Computed values

With r2SCAN+rVV10, we obtain for the copper(001)–calcium tungstate (112) (scheelite structure) interface (remark: this method failed a lab check: a work of adhesion's change between two substrates) an ideal work of separation (W_sep) of 0.76 J/m^2, a work of adhesion Wad (at most 2γ_metal) of 0.76 J/m^2 and a wetting angle θ of 129 degrees. Calculations on Pnma Li3PO4(100) on Pnma LaBO3(011) with r2SCAN+rVV10 with HSE06 band edges yield a valence band offset ΔEv (positive if lower in LaBO3) of -0.420 eV and a conduction band offset ΔEc (positive if lower in LaBO3) of 0.811 eV. With r2SCAN+rVV10, we obtain for C16H28CuN2O10S4 in P-1 a Curie–Weiss θ of -1.9 K. With PBE0, we obtain for the (F_O + V_O) complex in hexagonal La2O3 a (+3/+2) triple donor level above the valence band of 3.92 eV, a (+2/+1) double donor level above the valence band of 4.43 eV, a (+1/−1) transition level above the valence band of 5.23 eV and a (−1/−2) double acceptor level above the valence band of 5.31 eV. Calculations on Ti5Ir3 in P4/mmm with r²SCAN yield a worst-axis resistivity scaling figure of merit ρ0 × λ of 39.7 ×10⁻¹⁶ Ω m². With PBEsol+SOC, we obtain for LaRhIr in Imma a maximum phonon energy of 28 meV. With r²SCAN, we obtain for Co2CrGa in Fm-3m a 1D u_rms(Co) at 0 K of 0.039 Å, a 1D u_rms(Cr) at 0 K of 0.039 Å and a 1D u_rms(Ga) at 0 K of 0.038 Å. With r2SCAN+rVV10, we obtain for Sr2Pd3InSb4 in P-4m2 a theoretical band gap including spin-orbit coupling of 0.00 eV.